Calculated properties

| formula | symmetry | theory | remark | result |
|---|---|---|---|---|
| Pt2 Si3 | P63/mmc, hexagonal | r2SCAN | - | net moment 0.00 μB per formula unit |
| Fe1 Li1 O4 Pd2 | C2/m, monoclinic | LDA | another spin order may be lower | magnetic moment 2.22 μB per formula unit |
| S3 Se3 Ti2 | Pm, monoclinic | r2SCAN | - | net magnetic moment 0.00 μB per formula unit |
| Ag2 Cd1 S1 Se3 Sn1 | Pc, monoclinic | r²SCAN+rVV10 | - | magnetic moment 0.00 μB/formula unit |
| CaLuPd2 | Fm-3m | r2SCAN | - | net moment 0.00 μB/formula unit |
| Ce1 Li2 N2 | P-3m1, trigonal | PBE | - | magnetic moment 0.00 μB per formula unit |
| Ag1 Cr1 O6 Pu1 | P-31c, trigonal | r²SCAN+U | - | net magnetic moment per formula unit 3.00 μB |
| Rh2 Si1 Y1 | R-3m, rhombohedral | PBE | - | magnetic moment 0.00 μB per formula unit |